Calculated properties

Cu₄NiSi₂S₇ [#5] was studied in PBEsol+DMFT, where its electronic specific heat coefficient equals 35.39 mJ/(mol K²).
Within r2SCAN, LiRhPdIn [#216] is found to have a ΔE_hull of 0.0 meV/atom, an atomisation energy per atom of 3.90 eV/atom, a total density of states (TDOS) at EF of 0.26 per eV per atom, an unrenormalized Sommerfeld coefficient γ0 of 2.44 mJ/(mol K²) and a ρ_calc of 9.15 g/cm^3.
Within r2SCAN, Co₅Ni₂Rh₂ [#2] is found to have a ΔE_hull of 47 meV/atom, an atomisation energy per atom of 4.85 eV/atom, a total density of states (TDOS) at EF of 0.88 per eV per atom, an unrenormalized Sommerfeld coefficient γ0 of 18.54 mJ/(mol K²) and a ρ_calc of 9.83 g/cm^3.
Within r2SCAN, La₂ScHfP₄ [#10] is found to have a ΔE_hull of 39 meV/atom, an atomisation energy per atom of 5.64 eV/atom, a total density of states (TDOS) at EF of 0.22 per eV per atom, an unrenormalized Sommerfeld coefficient γ0 of 4.16 mJ/(mol K²), a ρ_calc of 5.76 g/cm^3 and a SOC-corrected formation energy of -1.663 eV/atom.